Simulation summary

compound & space group & case & method & remark & result \\
\hline
ZrSi2-type HfSi$_2$ & - & As at infinite dilution & r²SCAN & it replaces Si; with a chemical potential of 0.0 eV for the replaced atom & solution energy relative to the elemental solute 0.27 eV \\
cubic Mn & P4$_1$32, No. 213 & Cu at infinite dilution & r²SCAN & it replaces Mn & solution energy relative to the elemental solute 0.17 eV; solute relaxation volume -2.1 Å³ per solute atom \\